At the HSE06 hybrid DFT level, Li4Sr3Si2N6 (C2/m) shows a computed least direct gap of 3.24 eV and a computed band gap with spin-orbit coupling of 3.21 eV.

According to r2SCAN meta-GGA, Sr3Ga2Si3 (Cmcm) has an interband ε2 (3 eV) of 13 and an interband ε2 (5 eV) of 6.3.

At the r2SCAN shifted to the HSE06 gap level, HoBiCd2O6 (R3) (remark: 4f levels left out) shows a computed onset above band gap of 0.57 eV, an onset of direct absorption at 10 per μm of 3.59 eV, a direct absorption at 589 nm of 0.00 per μm and an efficiency of an ideal solar cell 0.5 μm thick by direct absorption of 4.2 %.

At the r2SCAN with HSE06 band edges level, a Nd atom occupying a Ga lattice site (Nd_Ga) in ordered Ga0.5Al1.5O3 (P-1) shows a unpaired electrons outside 4f shells (charge +1) of 1 and a unpaired electrons outside 4f shells (charge 0) of 0.00.

According to r2SCAN meta-GGA, Zr6VGa2 (P-62m) has a permittivity at 633 nm (ε1) of -1.7 and a permittivity at 633 nm (ε2) of 22.

According to r2SCAN meta-GGA, Pt3InB (R-3m) has a states at the Fermi level per eV per atom of its element (Pt 5d) of 0.18, a states at the Fermi level per eV per atom of its element (In 5s) of 0.12, a states at the Fermi level per eV per atom of its element (In 5p) of 0.24 and a states at the Fermi level per eV per atom of its element (B 2p) of 0.15.

At the r2SCAN meta-GGA level, CdGa2SnO6 (P-3m1) (remark: doubtful: it includes the strain energy of another functional's geometry) shows a formation energy of -1.74 eV/atom.

At the r2SCAN meta-GGA level, La3RhSn3 (C2/m) shows an elastic constant (C44) of 36.3 GPa, an elastic constant (C55) of 21.8 GPa, an elastic constant (C66) of 26.0 GPa, an elastic constant (C15) of -4.4 GPa, an elastic constant (C25) of 4.3 GPa and an elastic constant (C35) of 1.3 GPa.

At the r2SCAN+rVV10 level, CsBaNbS4 (P2_1/m) shows an electron effective mass of 1.80 m_e.

At the N12 level, CuZr2As3 (P-4m2) (remark: without LO-TO splitting) shows a highest zone-center phonon of 264 cm-1.

According to DFT (PBEsol), chalcopyrite BeSiN2 (I-42d) (+2% biaxial strain in the (110) plane) has a lowest optical phonon at the zone centre (negative if imaginary) of 427.6 cm⁻¹, a mean lattice thermal conductivity at 300 K of 134.3 W/(m K), a lattice thermal conductivity across the c axis at 300 K of 126.1 W/(m K), a lattice thermal conductivity along the c axis at 300 K of 150.8 W/(m K) and a mean lattice thermal conductivity at 300 K with a single isotope of each element of 139.7 W/(m K).

According to r2SCAN meta-GGA, marcasite-type sodium hyperoxide has a magnetic moment of 0.00 μB/atom.

At the MACE-MPA-0 (machine-learned potential) level, ZrMoSi6 (P4/mmm) shows a formation energy of 0.00 eV/atom.

At the HSE06 hybrid DFT level, a Ge-on-N antisite (Ge_N) in magnesium germanium nitride (MgGeN2) (Cm) (position 2a, x/a = 0.2, y/b = 0, z/c = 0.09) (remark: further charges may be stable) shows a transition level above valence band (+2/+1) of 0.22 eV, a transition level below conduction band (+2/+1) of 2.54 eV, a transition level above valence band (+1/0) of 0.81 eV, a transition level below conduction band (+1/0) of 1.94 eV, a transition level above valence band (0/-1) of 1.96 eV and a transition level below conduction band (0/-1) of 0.80 eV.

According to r2SCAN meta-GGA, Mg2PSe (R3m) has a bulk over shear modulus of 1.74, a longitudinal sound speed of 5.96 km/s, a transverse sound speed of 3.40 km/s, a mean sound speed of 3.78 km/s, a Debye temperature of 417 K and a minimum lattice thermal conductivity of 0.98 W/(m K).

At the r2SCAN meta-GGA level, Th3Pt4 (R-3) shows a resistivity times mean free path along worst axis of 30.9 ×10⁻¹⁶ Ω m².